{"compound": "Pb3HfTi2O9", "space_group": "Pm", "method": "MACE-MPA-0 (machine-learned potential)", "unit-cell volume [Å³]": 215.6, "number of atoms in the cell": 15, "volume per atom [Å³]": 14.37}
{"compound": "IrCu3 intermetallic", "space_group": "No. 225", "method": "LDA", "volume of the unit cell (Z = 4) [Å³]": 189.1}
{"compound": "dysprosium aluminum oxide DyAlO3", "space_group": "No. 62", "method": "r²SCAN", "unit cell volume [Å³]": 202.8, "number of formula units Z": 4}
{"compound": "lithium chromium iron oxide Li4CrFe3O8", "space_group": "No. 10", "method": "GGA-PBEsol", "remark": "doubtful", "unit-cell volume [Å³]": 129.6, "number of atoms in the cell": 16, "volume per atom [Å³]": 8.097}
{"compound": "YHfNi4Ga2 intermetallic", "space_group": "No. 187", "method": "SevenNet-l3i5 (machine-learned potential)", "unit cell volume [Å³]": 124.2, "number of formula units Z": 1, "volume per atom [Å³]": 15.53}
{"compound": "CuZr intermetallic", "space_group": "No. 8", "method": "GGA-PBEsol", "unit-cell volume [Å³]": 269.9, "number of atoms in the cell": 16, "volume per atom [Å³]": 16.87}
{"compound": "C5H6ClN3O", "space_group": "No. 14", "method": "r2SCAN+rVV10", "cell volume [Å³]": 638.7, "number of atoms in the cell": 64}
{"compound": "magnesium gallium nitride Mg6Ga2N", "space_group": "No. 225", "method": "MS0", "unit-cell volume (Z = 4) [Å³]": 637.7, "volume per atom [Å³]": 17.71}
{"compound": "Ti3Mo2Al", "space_group": "P4/mmm", "method": "EAM (force field)", "remark": "doubtful: it relaxed to a cell whose proportions differ from the given one's by over 8%", "cell volume (6 atoms) [Å³]": 101.2, "volume per atom [Å³]": 16.87}
{"compound": "beta-ZrMo2O8", "method": "GGA-PBE", "unit cell volume [Å³]": 590.5, "number of formula units Z": 4}
{"compound": "copper mercury aluminum telluride CuHg2AlTe4", "space_group": "No. 31", "method": "r2SCAN+rVV10", "unit cell volume (Z = 2) [Å³]": 490.2}
{"compound": "indium vanadium chloride InV2Cl6", "space_group": "No. 162", "method": "r2SCAN+U+rVV10", "volume of the unit cell [Å³]": 210.8, "number of atoms in the cell": 9}
{"compound": "Al2Se2Te", "space_group": "No. 109", "method": "r²SCAN", "unit cell volume (Z = 4) [Å³]": 579.0, "volume per atom [Å³]": 28.95}
{"compound": "triclinic NiV2O6", "method": "r2SCAN+U", "cell volume V [Å³]": 293.5, "number of atoms in the cell": 27}
{"compound": "SnGeSe2", "space_group": "No. 8", "method": "PET-OMat-S (machine-learned potential)", "unit cell volume [Å³]": 209.2, "number of formula units Z": 2}
{"compound": "Ti3SiC2", "space_group": "No. 194", "method": "HSEsol", "volume of the conventional unit cell (12 atoms) [Å³]": 139.1}